Task: estimate the G₀W₀@r2SCAN result for YRh in Cmcm.
Answer: G0W0 electron lifetime at 2 eV 7.53 fs, λ_IMFP of electrons at an energy of 2 eV (G0W0) 2.9 nm, λ_IMFP of electrons at an energy of 5 eV (G0W0) 0.7 nm, G0W0 quasiparticle lifetime of holes 2 eV below the Fermi level 4.2 fs and hot-hole inelastic mean free path λ_h at 2 eV from one-shot GW 1.1 nm